formula & space group & system & method & result \\
\hline
Ca3Al2N4 & C2/c & electrons & r²SCAN with spin–orbit coupling & S (300 K, doping 1e+18 cm⁻³) -537 μV K⁻¹; S (300 K, doping 1e+19 cm⁻³) -340 μV K⁻¹; S (300 K, doping 1e+20 cm⁻³) -155 μV K⁻¹; S (300 K, doping 1e+21 cm⁻³) -40 μV K⁻¹ \\
LaAg$_3$Al & I4mm & - & r2SCAN meta-GGA & computed energy band gap 0.0 eV \\
ScHf$_3$Ge$_4$ & Pm & - & r2SCAN meta-GGA & real part of the relative permittivity at 633 nm 3.1; absorptive part ε$_2$ of the complex permittivity for 633 nm light 20 \\
C$_{12}$H$_{28}$O$_4$P$_2$S$_4$ & P-1 & - & r²SCAN+rVV10 & average volume per atom 10 A^3/atom \\
LaRh$_4$Bi$_{12}$ & Im-3 & - & r²SCAN+rVV10 & unscreened intraband plasma energy 2.47 eV; lowest plasmon excitation energy 14.35 eV; localized surface plasmon resonance quality factor −ε$_1$/ε$_2$ at 633 nm 0.12; α$_s$ (opaque sample) 38 %; fraction of daylight transmitted by a 10-nm-thick film 16 %; interband ε$_2$ averaged over 800–2500 nm 40 \\
Cs2Th(PO4)2 & I41/amd & - & r²SCAN shifted to the HSE06 gap & E$_{onset}$ (direct absorption, α = 1/μm) 6.68 eV; computed absorption onset relative to the band gap 1.20 eV; E$_{onset}$ (direct absorption, α = 10/μm) 6.85 eV; coefficient of direct absorption for 589 nm light 0.00 per μm; ideal solar cell efficiency for a 0.5 μm thick absorber with direct absorption only 0.0 % \\
Ga$_7$AlO$_{12}$ & P-1 & Si-on-Ga substitution, 2i position, fractional coordinates 0.09, 0.09, 0.7 & DD-RSH-CAM & (+1/0) thermodynamic transition level above the valence band edge 5.92 eV; (+1/0) thermodynamic transition level below the conduction band edge 0.04 eV \\
A15 Nb3Sn & Pm-3n & (211) surface, ending in Nb over NbSn & r2SCAN meta-GGA & mean of the two principal surface stresses (tension positive) 1.6 N/m \\